{"formula": "Pd4Au3Ag2Sn3", "sg": "P-3m1", "xc": "MACE-MPA-0 (machine-learned potential)", "unit cell volume [Å³]": 218.0, "number of atoms in the cell": 12, "volume per atom [Å³]": 18.16}